{"formula": "Cs6AgSbTe", "sg": "P-6, #174", "xc": "r2SCAN+rVV10", "ρ [g/cm3]": 4.08, "energy relative to the most stable decomposition products [meV/atom]": 50, "cohesive energy Ec [eV per atom]": 2.09}
{"formula": "AlAsO4", "sg": "Cmmm", "observed": "AlAsO4 (P3121): density = 3.25 g/cm³", "xc": "r2SCAN", "ρ [g/cm3]": 5.13, "energy relative to the most stable decomposition products [meV/atom]": 10, "cohesive energy Ec [eV per atom]": 5.14}
{"formula": "Na4Ge2Te5", "sg": "P-1, #2", "xc": "r2SCAN+rVV10", "ρ [g/cm3]": 4.33, "energy relative to the most stable decomposition products [meV/atom]": -25, "cohesive energy Ec [eV per atom]": 2.99}
{"formula": "BaSn2S2", "sg": "P-3m1", "xc": "r2SCAN+rVV10", "ρ [g/cm3]": 4.24, "energy relative to the most stable decomposition products [meV/atom]": 97, "cohesive energy Ec [eV per atom]": 4.19, "DOS at EF [per eV per atom]": 0.02}
{"formula": "Ge3Mo4Se11", "sg": "P3, #143", "xc": "r2SCAN+D4", "ρ [g/cm3]": 5.59, "energy relative to the most stable decomposition products [meV/atom]": 47}
{"formula": "CoTaTe", "sg": "P4/nmm, #129", "xc": "r2SCAN+rVV10", "ρ [g/cm3]": 10.26, "energy relative to the most stable decomposition products [meV/atom]": 373, "cohesive energy Ec [eV per atom]": 5.23, "DOS at EF [per eV per atom]": 0.71}
{"formula": "SmSbO4", "sg": "P2/c, #13", "xc": "r2SCAN", "ρ [g/cm3]": 7.11}
{"formula": "NiSbTe", "sg": "P2_13, #198", "xc": "r2SCAN+rVV10", "ρ [g/cm3]": 8.14, "energy relative to the most stable decomposition products [meV/atom]": 25, "cohesive energy Ec [eV per atom]": 3.63, "DOS at EF [per eV per atom]": 0.46}
{"formula": "SrInAsO", "sg": "R3m, #160", "xc": "r2SCAN", "ρ [g/cm3]": 5.18, "energy relative to the most stable decomposition products [meV/atom]": 18, "cohesive energy Ec [eV per atom]": 4.14}
{"formula": "Ba2Fe5O10", "sg": "P1, #1", "xc": "r2SCAN+U", "ρ [g/cm3]": 4.88, "energy relative to the most stable decomposition products [meV/atom]": 90}
{"formula": "CrB-type ZrCo", "observed": "ZrCo (Pm-3m): density = 7.7 g/cm³", "xc": "r2SCAN", "ρ [g/cm3]": 7.60, "energy relative to the most stable decomposition products [meV/atom]": 106, "cohesive energy Ec [eV per atom]": 5.42, "DOS at EF [per eV per atom]": 0.68}
{"formula": "zinc-blende ZnS", "sg": "F-43m", "case": "+1.5% uniaxial strain along [001]", "observed": "unstrained ZnS (sphalerite, F-43m): density = 4.04 g/cm³ (CVD material)", "xc": "PBEsol", "ρ [g/cm3]": 4.190, "mean nearest-neighbor separation [Å]": 2.323, "shortest bond length from S to its first coordination sphere [Å]": 2.323, "first-shell S bond distance (max.) [Å]": 2.323, "mean transverse normal strain [%]": -0.559}
{"formula": "RbAl(SO4)2", "sg": "P-3m1, #164", "xc": "r2SCAN", "ρ [g/cm3]": 2.93, "energy relative to the most stable decomposition products [meV/atom]": 34, "cohesive energy Ec [eV per atom]": 4.78}
{"formula": "I", "sg": "C2/m, #12", "observed": "I2 (rhombic, Cmce): density = 4.93 g/cm³", "xc": "r2SCAN+D3", "ρ [g/cm3]": 5.08, "energy relative to the most stable decomposition products [meV/atom]": 18, "DOS at EF [per eV per atom]": 0.44}
{"formula": "K2ZrF6", "sg": "P-3m1, #164", "observed": "K2ZrF6 (phase not stated): density = 3.48 g/cm³ (monoclinic crystal)", "xc": "PBE", "ρ [g/cm3]": 3.06, "energy relative to the most stable decomposition products [meV/atom]": 11, "cohesive energy Ec [eV per atom]": 5.05}
{"formula": "Lu2Hf2O7", "sg": "Ama2, #40", "observed": "Lu2Hf2O7 (disordered fluorite, Fm-3m): density = 9.4 g/cm³ (approximate value)", "xc": "r2SCAN", "ρ [g/cm3]": 9.87, "energy relative to the most stable decomposition products [meV/atom]": 55, "cohesive energy Ec [eV per atom]": 7.54}
{"formula": "NaCa2Ta3O10", "sg": "I-4m2, #119", "xc": "r2SCAN+rVV10", "ρ [g/cm3]": 6.08, "energy relative to the most stable decomposition products [meV/atom]": 79, "cohesive energy Ec [eV per atom]": 6.85}
{"formula": "YMnO4", "sg": "I4_1/amd, #141", "xc": "PBE", "ρ [g/cm3]": 4.30, "energy relative to the most stable decomposition products [meV/atom]": -39, "cohesive energy Ec [eV per atom]": 5.86}
{"formula": "Ni9Mo2O16", "sg": "C2/m", "xc": "r2SCAN+U", "ρ [g/cm3]": 5.52, "energy relative to the most stable decomposition products [meV/atom]": 82}
{"formula": "IrCd4", "sg": "Im-3m, #229", "xc": "r2SCAN", "ρ [g/cm3]": 8.86, "cohesive energy Ec [eV per atom]": 2.32, "DOS at EF [per eV per atom]": 0.51}
{"formula": "FeCo2Ir2", "sg": "R-3m, #166", "xc": "r2SCAN", "ρ [g/cm3]": 14.66, "cohesive energy Ec [eV per atom]": 5.69, "DOS at EF [per eV per atom]": 0.76}
{"formula": "cubic BAs", "sg": "F-43m", "observed": "density = 5.22 g/cm³ (zincblende, 300 K)", "xc": "r2SCAN+rVV10", "ρ [g/cm3]": 5.23, "energy relative to the most stable decomposition products [meV/atom]": 7, "cohesive energy Ec [eV per atom]": 4.80}
{"formula": "TlBa2LaCu2O7", "sg": "Pmm2, #25", "xc": "r2SCAN", "ρ [g/cm3]": 7.33, "energy relative to the most stable decomposition products [meV/atom]": -20, "cohesive energy Ec [eV per atom]": 4.95}
{"formula": "CsVO2", "sg": "Pnma, #62", "xc": "PBE+U", "ρ [g/cm3]": 4.49}